| Crystal | Symmetry | Method | Result |
|---|---|---|---|
| Ga1 Ge5 Hf1 Mn6 | P6mm | r2SCAN meta-GGA | unit cell volume 183.6 Å³; number of formula units Z 1 |
| C16H14N4 | P-1 | r2SCAN+rVV10 | unit cell volume (Z = 2) 621.5 Å³ |
| As1 Ga3 In3 N5 | Cm | DFT (PBEsol) | unit cell volume (24 atoms) 360.7 Å³ |
| monoclinic aluminium molybdate | - | revPBE | unit cell volume 2210 Å³; number of atoms in the cell 136 |
| Ba4 Pd1 Pt3 Si4 | P-6m2 | r2SCAN meta-GGA | unit cell volume (12 atoms) 308.0 Å³; volume per atom 25.67 Å³ |
| magnesium metastannate | P4mm | rev-vdW-DF2 | unit cell volume 69.50 Å³; number of formula units Z 1 |
| ZrBe2 | I41/amd | r2SCAN meta-GGA | unit cell volume (12 atoms) 164.5 Å³ |
| Li2 Nb1 O6 Ta1 | C2/m | DFT (PBEsol) | unit cell volume 476.6 Å³; number of atoms in the cell 40; volume per atom 11.92 Å³ |
| δ-Ni2Al3 | P-3m1 | DFT (PBE) | unit cell volume (Z = 1) 69.45 Å³ |
| Br4 Ge1 Mg1 | R-3m | r2SCAN+rVV10 | unit cell volume (hexagonal axes) 500.2 Å³; number of formula units Z 3 |
| Hf3NiN | Cmcm | r2SCAN meta-GGA | unit cell volume 309.4 Å³; number of formula units Z 4 |
| C1 Cd1 F1 K1 O3 | P-6m2 | DFT-LDA | unit cell volume (7 atoms) 92.87 Å³ |